Computed values

Calculations on the 4H SiC(11-20)/zinc-blende BN(100) interface with r2SCAN+rVV10 yield an interfacial work of separation of 4.06 J/m^2, a shortest nearest-neighbour distance across the interface of 1.48 angstrom and an interface dipole potential of 0.40 eV. Calculations on a Ti(Ta) center in barium metatantalate (#162) with r2SCAN with HSE06 band edges (remark: further charges may be stable) yield a 0–0 transition energy for electron capture starting from charge state 0 of 4.90 eV, a lattice reorganization energy λ (e⁻ capture, initial q = 0) of 1.64 eV, a ⟨ħω⟩ (e⁻ capture, initial q = 0) of 56 meV, a lower-bound Huang-Rhys factor for capture of an electron by the defect with charge 0 of 29.4 and an emission peak energy for radiative electron capture in charge state 0 of 3.26 eV. With DFT (r2SCAN), we obtain for La3Rh2Ag2Ge4 (lanthanum rhodium silver germanide) (#71) a density of 7.91 g/cc. Calculations on Ga2Cd3Si2As2P2S4 (#3) with DFT (r2SCAN) yield a density of 4.25 g/cc, an energy above the lowest-energy combination of other phases of 29 meV/atom and a cohesive energy (E_coh) of 3.38 eV atom⁻¹. Calculations on ScInO3 (scandium indium oxide) (#148) (absolute temperature 300 K) with DFT (r2SCAN) yield a cubic anharmonic force as a percentage of the harmonic force at classical thermal displacements of 16, a percentage contribution of four-phonon processes to the scattering of heat-carrying phonons of 3 and a coherences' conductivity κ_C as a percentage of total lattice thermal conductivity of 3. Calculations on V2MnRu (Fm-3m) with DFT (r2SCAN) yield a N(E_F) of 0.76 per eV per atom. Calculations on ordered Ba0.5Ca0.5AuAg (#164) (at 2 GPa) with LDA (VWN) yield a density of states within about 0.2 eV of the Fermi energy of 0.299 states/eV per atom. With r2SCAN+rVV10, we obtain for the 3C-Ag(111)/monoclinic MgWO4(010) interface a shortest nearest-neighbour distance across the interface of 2.55 angstrom and an interface dipole potential of 0.633 eV. With HLE17, we obtain for Ni3Ag2Ga (Cmmm) a density of states within about 0.2 eV of the Fermi energy of 0.440 states/eV per atom. Calculations on Gd3MnGaS7 (gadolinium manganese gallium sulfide) (#173) (absolute temperature 300 K) with DFT (r2SCAN) yield a median phonon MFP for thermal transport of 44 nm, a median group velocity of heat-carrying phonons of 2.3 km/s and a median τ of heat-carrying phonons of 16 ps. Calculations on AlIn2Ir2NiZr3 (#38) with DFT (r2SCAN) (remark: metallic, and in good metals electrons carry most of the heat) yield a bulk/shear modulus ratio of 2.46, a longitudinal speed of sound of 4.83 km/s, a v_t of 2.48 km/s, a mean acoustic wave velocity of 2.78 km/s, a Debye temperature T_D of 316 K and a κ_min of 0.79 W/mK. Calculations on VNi4Pt4 intermetallic (#139) with DFT (r2SCAN) yield a net spin moment of 0.3 μB/atom. With DFT (r2SCAN), we obtain for Sc4Ag3Ga intermetallic (#123) a Re ε_r at 633 nm wavelength of -3.0 and an ε_2 at 633 nm of 11. With DFT (r2SCAN), we obtain for Ba3CuGa2 (C2/c) an average QTAIM atomic volume of Ba of 33.9 Å³, an average QTAIM atomic volume of Cu of 28.9 Å³ and an average QTAIM atomic volume of Ga of 34.7 Å³. With DFT (r2SCAN), we obtain for Cu2AgAl2 intermetallic (#127) an average QTAIM atomic volume of Cu of 17.6 Å³, an average QTAIM atomic volume of Ag of 18.2 Å³ and an average QTAIM atomic volume of Al of 8.8 Å³. Calculations on NpCl3 (P63/m) with DFT-PBEsol yield an arithmetic mean of the Voigt and Reuss shear moduli of 21.56 GPa, a modulus of elasticity (Hill average) of 54.68 GPa, an elastic constant C11 of 58.91 GPa, an elastic constant C12 of 20.48 GPa, an elastic constant C13 of 33.08 GPa and an elastic constant C33 of 69.08 GPa. Calculations on WMo2Se6 (P-6m2) with r2SCAN shifted to the HSE06 gap + spin-orbit coupling yield a calculated onset–gap separation (E_onset − E_gap) of 0.28 eV, a direct optical absorption onset E_onset at 10 μm⁻¹ of 2.06 eV, a direct optical absorption coefficient α at λ = 589 nm of 11 per μm and an ideal solar cell efficiency η (thickness L = 0.5 μm, direct absorption) of 23.9 %. Calculations on KClF6 (#166) with hybrid DFT (HSE06) yield an enthalpy of formation of -1.1 eV atom⁻¹. With r2SCAN with HSE06 band edges, we obtain for interstitial H in Ag2VO2(AsO4) (P-1) (in the growth that favours it most) an E_f(q = +1, E_F = E_VBM) of -1.01 eV, an E_f(q = 0, E_F = E_VBM) of 1.08 eV and an E_f(q = -1, E_F = E_VBM) of 4.27 eV. With r2SCAN and r2SCAN+rVV10, we obtain for CsNaTe (cesium sodium telluride) (#129) a highest polar LO phonon frequency of 187 cm-1. Calculations on SrMo2O4(AsO4)2 (P21/c) with DFT (r2SCAN) yield a Mo quadrupolar coupling magnitude of 4.39 MHz, a highest-frequency Mo NQR line of 1.19 MHz, a main component V_zz of the EFG tensor at As of -5.40 ×10²¹ V/m², an asymmetry parameter η of the As EFG tensor of 0.96, an As quadrupolar coupling magnitude of 40.6 MHz and a highest-frequency As NQR line of 23.2 MHz. With hybrid DFT (HSE06), we obtain for Bi2TeO6 (#64) (at 6 GPa) a photon energy at which the absorption coefficient reaches 10 μm⁻¹ of 4.240 eV, a R(589 nm) of 15.32 %, a n(589 nm) of 2.286, a k (589 nm) of 0.000, a n(193 nm) of 3.111 and a k (193 nm) of 1.099. With a photodiode's simulation (drift-diffusion, with HSE06's gap and AMSET on r2SCAN's bands), we obtain for NbSeSCl2 (#12) (wavelength: 355, thickness: 2000, diameter: 80, bias: 5, gap: HSE06, bands: semilocal) a photodiode 3 dB bandwidth of 1.89 GHz, a quantum efficiency at a wavelength of 355 nm of 100 %, a product of 3 dB bandwidth and QE of 1.89 GHz and a J_sat of 81.4 A/cm². With hybrid DFT (HSE06), we obtain for CoSr2SbN (#123) a calculated band-gap energy of 0.0 eV. Calculations on a (100) slab of La2Ni2Zn3Al intermetallic (#8) (La-terminated, with 2 Zn beneath and, on the other side, La-terminated, with ZnAl beneath) with DFT (r2SCAN) yield a γ_avg of 1.10 J/m^2 and an average isotropic surface stress (positive = tensile) of 1.7 N/m. With DFT-PBEsol, we obtain for MgRhSi2 (magnesium rhodium silicide) (#11) a B_0 of 114 GPa. With DFT (r2SCAN), we obtain for SrTeF6 (C2/m) an average volume per atom of 23 Å³/atom. Calculations on BaMg2 intermetallic (#227) with DFT (r2SCAN) yield a R at λ = 450 nm of 55 %, a R at λ = 550 nm of 62 %, a R at λ = 633 nm of 70 % and a R at λ = 650 nm of 71 %. Calculations on MgNbZnIn intermetallic (#47) with DFT (r2SCAN) yield an ε_2 at 3 eV excluding the intraband (Drude) term of 15 and an ε_2 at 5 eV excluding the intraband (Drude) term of 15. Calculations on strontium astatide (#164) (absolute temperature 300 K) with r2SCAN+rVV10 yield a lattice contribution to the thermal conductivity parallel to a of 1.1 W/mK, a lattice thermal conductivity along the b axis of 1.1 W/mK and a lattice thermal conductivity along [001] of 0.44 W/mK. Calculations on V2TiSiC4 (#156) with DFT (r2SCAN) yield a density of states within about 0.2 eV of the Fermi energy of 0.463 states/eV per atom. Calculations on MgCaSi2As4 (#82) with DFT (r2SCAN) yield a calculated minimum direct band gap of 1.17 eV.